Calculated properties

| compound | symmetry | method | result |
|---|---|---|---|
| LaS2 | Pnma | r²SCAN | La-projected mean phonon frequency 112 cm^-1; S-projected mean phonon frequency 225 cm^-1 |
| Cu2FeSiSe4 | I-42m | r²SCAN | Cu-projected mean phonon frequency 124 cm^-1; Fe-projected mean phonon frequency 166 cm^-1; Si-projected mean phonon frequency 344 cm^-1; Se-projected mean phonon frequency 161 cm^-1 |
| InZr3F15 | R-3c, rhombohedral | r²SCAN | In-projected mean phonon frequency 189 cm^-1; Zr-projected mean phonon frequency 252 cm^-1; F-projected mean phonon frequency 310 cm^-1 |
| ThRh2Si2 | I4/mmm, tetragonal | r²SCAN | Th-projected mean phonon frequency 96 cm^-1; Rh-projected mean phonon frequency 167 cm^-1; Si-projected mean phonon frequency 312 cm^-1 |
| HgCd2Se2S | Cmc2_1, orthorhombic | r2SCAN+rVV10 | Hg-projected mean phonon frequency 57 cm^-1; Cd-projected mean phonon frequency 99 cm^-1; Se-projected mean phonon frequency 148 cm^-1; S-projected mean phonon frequency 244 cm^-1 |
| KLiO | Cmce | r²SCAN | K-projected mean phonon frequency 127 cm^-1; Li-projected mean phonon frequency 484 cm^-1; O-projected mean phonon frequency 296 cm^-1 |
| Cu2BeSnSe4 | I-4 | r²SCAN | Cu-projected mean phonon frequency 117 cm^-1; Be-projected mean phonon frequency 435 cm^-1; Sn-projected mean phonon frequency 140 cm^-1; Se-projected mean phonon frequency 158 cm^-1 |
| MgTe6O13 | R-3 | r²SCAN | Mg-projected mean phonon frequency 286 cm^-1; Te-projected mean phonon frequency 176 cm^-1; O-projected mean phonon frequency 408 cm^-1 |